1. AlMnCu2Se4 [I-4]: r2SCAN+SOC local orbital moment on Se for spin quantisation along the c axis 0.004 Bohr magnetons, Se orbital magnetic moment (spin quantization axis along a) 0.005 Bohr magnetons
2. Ba$_{4}$Ta$_{2}$O$_{9}$ [#176]: r2SCAN energy spacing of the two uppermost valence bands 0.00 eV
3. calcite-type ferric borate, Fe 2p3/2 core level: HSE06 binding energy below the valence band edge 707.49 eV
4. Mg7Si8O22(O2) [C2/m]: r2SCAN shifted to the HSE06 gap direct absorption edge (α = 1 μm⁻¹) 5.70 eV, calculated absorption onset relative to the band gap 0.01 eV, direct absorption edge (α = 10 μm⁻¹) 8.95 eV, direct absorption coefficient at 589 nm 0.00 per μm, photovoltaic efficiency limit of a 0.5 μm film from direct optical transitions 0.0 %